[PET-MAD-S 1.6 (machine-learned potential)] TaNbO5 in Pmn2_1, #31: volume of the conventional unit cell = 194.5 Å³, number of atoms in the cell = 14
[DFT (r2SCAN)] Hf4Te3Se5 in Pm, #6: cell volume = 335.1 Å³, number of formula units Z = 1, volume per atom = 27.93 Å³
[PET-OMat-S (machine-learned potential)] Al3P2As in P-4m2, #115: unit cell volume = 260.7 Å³, number of atoms in the cell = 12
[DFT (PBE)] Ca4Fe3C5 in C2/m, #12: unit cell volume (24 atoms) = 385.0 Å³
[DFT-LDA] Au2Ag2SnSb in R3m, #160: cell volume (hexagonal axes, 18 atoms) = 392.8 Å³
[r2SCAN+rVV10] CdGeIn2O5 in P3m1, #156: unit cell volume (9 atoms) = 119.0 Å³
[hybrid DFT (HSE06)] Ti2Ru3Sb2 in R3m, #160: volume of the conventional unit cell (hexagonal axes) = 346.6 Å³, number of formula units Z = 3
[r2SCAN+D3(BJ)+SOC] Ru2Rh in R32: unit cell volume (hexagonal axes) = 241.2 Å³, number of atoms in the cell = 18, volume per atom = 13.40 Å³
[hybrid DFT (HSE06)] TaAuPtPd in I-4m2, #119: volume of the conventional unit cell (8 atoms) = 126.4 Å³
[DFT (PBEsol)] CdAs2O6 in P-31m: volume of the conventional unit cell = 100.8 Å³, number of formula units Z = 1
[TPSS] TiNbGe2As2 in P4mm, #99: cell volume V (Z = 1) = 99.53 Å³, volume per atom = 16.59 Å³
[DFT (r2SCAN)] SrPd2GaAl in I-4m2, #119: unit-cell volume = 201.9 Å³, number of formula units Z = 2, volume per atom = 20.19 Å³
[optPBE-vdW] stannite Cu2HgSnSe4: unit cell volume (Z = 2) = 417.2 Å³
[DFT (PBEsol)] TaSb in P-6m2: conventional cell volume = 41.00 Å³, number of formula units Z = 1
[DFT (r2SCAN)] LaCu4As3 in P4/mmm: unit cell volume = 139.4 Å³, number of formula units Z = 1
[DFT (PBE)] ZrTiInN in P-6m2, #187: cell volume V = 128.8 Å³, number of formula units Z = 2
[PET-OMat-S (machine-learned potential)] MoB3 in C2/m: conventional cell volume = 137.7 Å³, number of atoms in the cell = 16
[DFT (r2SCAN)] Ti2PbN in R-3m, #166: cell volume (hexagonal axes, Z = 3) = 183.7 Å³
[optPBE-vdW] TiAu4 in I4/m, #87: unit cell volume = 175.9 Å³, number of formula units Z = 2
[PBEsol+D3(BJ)] CdHgTe2 in P3m1: cell volume V = 134.0 Å³, number of formula units Z = 1, volume per atom = 33.50 Å³
[DFT (r2SCAN)] Cu6CdO8 in Fm-3m: unit cell volume = 765.6 Å³, number of formula units Z = 4
[r2SCAN+rVV10] SiAs2O5 in P-42_1m, #113: cell volume V = 259.5 Å³, number of atoms in the cell = 16
[hybrid DFT (HSE06)] K2Ti2O5 in C2/m: unit-cell volume = 281.7 Å³, number of atoms in the cell = 18, volume per atom = 15.65 Å³
[MACE-MPA-0 (machine-learned potential)] LiGeNO in Pmmn: unit-cell volume = 73.50 Å³, number of formula units Z = 2
[r2SCAN+rVV10] NaMgAs in P4/nmm, #129: cell volume V (Z = 2) = 135.8 Å³
[rev-vdW-DF2] Ga2PBr in P-6m2: conventional cell volume (Z = 2) = 239.0 Å³
[DFT (r2SCAN)] Al2SiO5 in Pnnm, #58: conventional cell volume = 342.1 Å³, number of formula units Z = 4
[DFT (r2SCAN)] AlB2-type CrB2 in P6/mmm (remark: doubtful): unit cell volume = 23.51 Å³, number of atoms in the cell = 3
[r2SCAN+rVV10] In4TaF9 in P-43m, #215: unit cell volume (14 atoms) = 265.9 Å³
[SCAN] Ti2Sn in P6_3/mmc, #194: unit cell volume = 107.8 Å³, number of atoms in the cell = 6
[DFT (PBE)] monoclinic Ag2CO3: volume of the unit cell (12 atoms) = 163.7 Å³
[DFT (r2SCAN)] KLi(N3)2 in I222, #23: cell volume V = 237.1 Å³, number of formula units Z = 2